Calculated properties

Compound  Symmetry  System  Theory  Remark  Result  measured
Aurivillius-phase CaBi2Ta2O9  Cmc21  -  r²SCAN  -  hole mass (along c) 3.8 m_e; hole mass (along b) 5.4 m_e; hole mass (along a) 7.7 m_e  -
Na4AgAt5  R-3m  -  r2SCAN+rVV10  -  calculated band gap 2.20 eV  -
PbSn3Te4  Cmmm  -  r2SCAN+rVV10  In frozen waves, with the same functional and other k-points, the mode nearest to the one at 48i cm⁻¹ lies at 33i, so that frequency is doubtful; In frozen waves, with the same functional and other k-points, the mode nearest to the one at 47i cm⁻¹ lies at 33i, so that frequency is doubtful  percent change of axes for 1 percent of volume (a) 0.33; percent change of axes for 1 percent of volume (b) 0.34; percent change of axes for 1 percent of volume (c) 0.33  -
BaSrAg4Ge2Si2  Amm2  +4.5% biaxial strain parallel to (001), zero out-of-plane strain  GGA-PBEsol  -  lowest optical phonon at the zone centre (negative if imaginary) 37.68 cm⁻¹  -
TlF3  Immm  -  r²SCAN  -  density 7.47 g/cm³; cohesive energy 3.11 eV/atom  TlF3 (orthorhombic, Pnma): density 8.65 g/cm³
HgZn2Te3  Cc  Li atom occupying a Zn lattice site (Li_{Zn}), 4a site at (0.0, 0.25, 0.5)  r2SCAN+rVV10 with HSE06 band edges  -  transition level above valence band (0/-1) 0.03 eV; transition level below conduction band (0/-1) 1.41 eV  -
Hf4ZrSnN8  Amm2  uniaxial [010] strain of +1.2%  r²SCAN  -  volume 12.1 Å³/atom  -
Hg3Zn2S2Te3  Imm2  -  GGA-PBEsol  -  density 7.046 g/cm³; mean distance to the nearest neighbour 2.576 Å; lattice constant a 4.295 Å; lattice constant b 4.300 Å; lattice constant c 30.10 Å; mean distance from the Hg site to its 4 nearest neighbours 2.714 Å  -